Within r2SCAN+rVV10 with HSE06 band edges, CuI(100) [F-43m] covered by CdS(100) [F-43m], coincidence cell 2 (remark: not checked against measurements) is found to have a valence band offset (film relative to the substrate) of -1.56 eV and a conduction band offset (film relative to the substrate) of -2.00 eV.

Cu$_3$NbSe$_4$(110) [P-43m] covered by CdTe(110) [F-43m] was studied in r2SCAN+rVV10 with HSE06 band edges, where its valence band offset (film relative to the substrate) equals 0.143 eV and its conduction band offset (film relative to the substrate) equals -0.714 eV.

HfO$_2$(100) [P4$_2$/nmc] covered by BP(110) [F-43m] was studied in r2SCAN+rVV10 with HSE06 band edges, where its valence band offset (film relative to the substrate) equals 3.81 eV and its conduction band offset (film relative to the substrate) equals -0.54 eV.

Within r2SCAN+rVV10 with HSE06 band edges, P42/mmc PtS(101) on P-3m1 La2O3(0001) is found to have a valence band offset (film relative to the substrate) of 1.60 eV and a conduction band offset (film relative to the substrate) of -2.11 eV.

Within r2SCAN+rVV10 with HSE06 band edges, GaAs(110) [F-43m] covered by LaP(100) [Fm-3m] is found to have a valence band offset (film relative to the substrate) of 0.309 eV and a conduction band offset (film relative to the substrate) of -0.922 eV.

InNbO$_4$(010) [P2/c] covered by HfO$_2$(001) [P4$_2$/nmc] was studied in r2SCAN+rVV10 with HSE06 band edges, where its valence band offset (film relative to the substrate) equals 0.16 eV and its conduction band offset (film relative to the substrate) equals 1.59 eV.

Within r2SCAN+rVV10 with HSE06 band edges, ZnSb(100) [Pbca] covered by SrTiO$_3$(100) [Pm-3m] is found to have a valence band offset (film relative to the substrate) of -1.89 eV and a conduction band offset (film relative to the substrate) of 0.783 eV.

Fm-3m RbI(100) on P43212 ZnP2(001) was studied in r2SCAN+rVV10 with HSE06 band edges, where its valence band offset (film relative to the substrate) equals -2.32 eV and its conduction band offset (film relative to the substrate) equals 0.159 eV.

Within r2SCAN+rVV10 with HSE06 band edges, GeAsSe(001) [Pnna] covered by WO$_3$(001) [P4/nmm] is found to have a valence band offset (film relative to the substrate) of -2.11 eV and a conduction band offset (film relative to the substrate) of -2.72 eV.

Within r2SCAN+rVV10 with HSE06 band edges, MnTe(0001) [P6$_3$/mmc] covered by BaMoO$_4$(112) [I4$_1$/a] is found to have a valence band offset (film relative to the substrate) of -3.63 eV and a conduction band offset (film relative to the substrate) of 0.83 eV.

Within r2SCAN+rVV10 with HSE06 band edges, Fm-3m NaF(100) on P63/mmc InGaO3(10-12) is found to have a valence band offset (film relative to the substrate) of -2.77 eV and a conduction band offset (film relative to the substrate) of 2.77 eV.

WSe$_2$(0001) [P6$_3$/mmc] covered by GaSe(0001) [P-6m2] was studied in r2SCAN+rVV10 with HSE06 band edges, where its valence band offset (film relative to the substrate) equals -0.354 eV and its conduction band offset (film relative to the substrate) equals 0.0112 eV.

I-42d AgAlS2(101) on P63/mmc MoS2(0001) was studied in r2SCAN+rVV10 with HSE06 band edges, where its valence band offset (film relative to the substrate) equals -0.51 eV and its conduction band offset (film relative to the substrate) equals 1.24 eV.

InAs(110) [F-43m] covered by As$_2$Te$_3$(201) [C2/m] was studied in r2SCAN+rVV10 with HSE06 band edges, where its valence band offset (film relative to the substrate) equals -0.20 eV and its conduction band offset (film relative to the substrate) equals 0.18 eV.

Pna21 ZnSiN2(010) on Cmc21 Si2N2O(110) was studied in r2SCAN+rVV10 with HSE06 band edges, where its valence band offset (film relative to the substrate) equals 0.743 eV and its conduction band offset (film relative to the substrate) equals -1.03 eV.

R3m MoS2(0001) on I-42m Cu2ZnSiTe4(110) was studied in r2SCAN+rVV10 with HSE06 band edges, where its valence band offset (film relative to the substrate) equals -0.67 eV and its conduction band offset (film relative to the substrate) equals -0.14 eV.

Pm-3m SrTiO3(110) on F-43m GaAs(110) was studied in r2SCAN+rVV10 with HSE06 band edges, where its valence band offset (film relative to the substrate) equals -3.25 eV and its conduction band offset (film relative to the substrate) equals -1.22 eV. When the interface of GaAs with SrTiO3 is measured, the valence band offset is 2.5 eV (GaAs's edge is the higher, film, (001) face, 298 K, epitaxial SrTiO3 on p-GaAs(001) with Ti prelayer, XPS) and the conduction band offset is 0.6 eV (GaAs's edge is the higher, film, (001) face, 298 K, type-II; from measured valence offset and band gaps; p-GaAs, XPS).

SrS(100) [Fm-3m] covered by LaN(100) [Fm-3m] was studied in r2SCAN+rVV10 with HSE06 band edges, where its valence band offset (film relative to the substrate) equals 1.58 eV and its conduction band offset (film relative to the substrate) equals -1.19 eV.

ThS$_2$(001) [Pnma] covered by MoTe$_2$(0001) [P6$_3$/mmc], coincidence cell 2 was studied in r2SCAN+rVV10 with HSE06 band edges, where its valence band offset (film relative to the substrate) equals -0.0800 eV and its conduction band offset (film relative to the substrate) equals -0.519 eV.

Within r2SCAN+rVV10 with HSE06 band edges, P63/mmc K3As(10-10) on P-4m2 InGaAs2(100) [zincblende (110)] is found to have a valence band offset (film relative to the substrate) of 0.11 eV and a conduction band offset (film relative to the substrate) of 0.28 eV.

MgSe(100) [Fm-3m] covered by Si(100) [Fd-3m] was studied in r2SCAN+rVV10 with HSE06 band edges, where its valence band offset (film relative to the substrate) equals 1.18 eV and its conduction band offset (film relative to the substrate) equals -0.245 eV.

ZrO$_2$(001) [P4$_2$/nmc] covered by CaMoO$_4$(001) [I4$_1$/a] was studied in r2SCAN+rVV10 with HSE06 band edges, where its valence band offset (film relative to the substrate) equals -0.33 eV and its conduction band offset (film relative to the substrate) equals -1.20 eV.

Within r2SCAN+rVV10 with HSE06 band edges, RbMnF$_3$(100) [Pm-3m] covered by SrS(100) [Fm-3m] is found to have a valence band offset (film relative to the substrate) of 1.53 eV and a conduction band offset (film relative to the substrate) of -0.543 eV.

Within r2SCAN+rVV10 with HSE06 band edges, MoS$_2$(0001) [R3m] covered by BiS$_2$(110) [C2/m] is found to have a valence band offset (film relative to the substrate) of 0.34 eV.